Calculated properties

HfTiNbN3 [P3m1, trigonal]; DFT-PBEsol; average DOS within approximately ±0.2 eV of the Fermi level: 0.379 states/eV per atom
CaRuIrSi2 (100) surface [I-4m2, tetragonal], d_slab = 8.2 Å; DFT-r2SCAN; average DOS within approximately ±0.2 eV of the Fermi level: 0.517 states/eV per atom
CuAu2Zn [P4mm]; r2SCAN+rVV10; average DOS within approximately ±0.2 eV of the Fermi level: 0.253 states/eV per atom; average v_F: 11.96 10⁵ m/s
TaNi6Tl [P4/mmm, tetragonal]; HISS; average DOS within approximately ±0.2 eV of the Fermi level: 0.118 states/eV per atom
TiNb4 (100) surface [C2/m, monoclinic], d_slab = 6.7 Å; WC; average DOS within approximately ±0.2 eV of the Fermi level: 1.297 states/eV per atom
ZrHf2Se4Te2 [P3m1], on the lattice of ZrPt2Se4Te2; r2SCAN+D3(BJ); average DOS within approximately ±0.2 eV of the Fermi level: 0.162 states/eV per atom
BaLaNi2P2 [P-3m1], on the lattice of BaLaNi2As2; LDA (VWN); average DOS within approximately ±0.2 eV of the Fermi level: 0.488 states/eV per atom
Bi2RuTiO6 [C2/m, monoclinic]; DFT-r2SCAN; average DOS within approximately ±0.2 eV of the Fermi level: 0.291 states/eV per atom
ordered Ta0.5Nb0.5Rh3 [P4/mmm, tetragonal], (001) in-plane biaxial strain of -4.5%; DFT-r2SCAN; average DOS within approximately ±0.2 eV of the Fermi level: 0.545 states/eV per atom; strain energy: 100.1 meV/atom; average in-plane normal stress (+ tensile, − compressive): -26.14 GPa
Hf2VS6 [R-3, rhombohedral]; WC; average DOS within approximately ±0.2 eV of the Fermi level: 0.511 states/eV per atom; spin polarization near E_F: 95.93 %; largest local magnetic moment (spin contribution): 1.175 Bohr magnetons
MgZnSSe [P2/m, monoclinic]; vdW-DF3-opt1; average DOS within approximately ±0.2 eV of the Fermi level: 0.202 states/eV per atom
rock-salt NbC; AM05; average DOS within approximately ±0.2 eV of the Fermi level: 0.356 states/eV per atom; average v_F: 8.279 10⁵ m/s; Voigt–Reuss–Hill shear modulus: 217.2 GPa; modulus of elasticity (Hill average): 531.4 GPa; elastic constant C11: 721.8 GPa; elastic constant C12: 118.7 GPa [expt.: shear modulus 167 GPa (average shear modulus), Young's modulus 580 GPa, C11 620 GPa (rock salt, single crystal), C12 200 GPa (rock salt, single crystal)]
Ta2Ir [I4/mmm], on the lattice of Zr2Ir; AM05; average DOS within approximately ±0.2 eV of the Fermi level: 1.051 states/eV per atom; average v_F: 4.118 10⁵ m/s
CuNiO2 [I4122], +3% biaxial strain in the (100) plane, other dimensions held; DFT-PBEsol; average DOS within approximately ±0.2 eV of the Fermi level: 0.719 states/eV per atom; strain energy: 24.65 meV/atom; average in-plane normal stress (+ tensile, − compressive): 12.11 GPa
MgRhCo2C [P4/mmm, tetragonal], (001) in-plane biaxial strain of +1.5%; PBEsol+SOC; average DOS within approximately ±0.2 eV of the Fermi level: 0.649 states/eV per atom; largest local magnetic moment (spin contribution): 0.530 Bohr magnetons; magnitude of the largest atomic orbital magnetic moment: 0.006 Bohr magnetons
MgZrIrCo [F-43m]; DFT-PBEsol; average DOS within approximately ±0.2 eV of the Fermi level: 0.343 states/eV per atom; average v_F: 3.382 10⁵ m/s; Voigt–Reuss–Hill shear modulus: 74.67 GPa; modulus of elasticity (Hill average): 195.2 GPa; elastic constant C11: 243.1 GPa; elastic constant C12: 131.6 GPa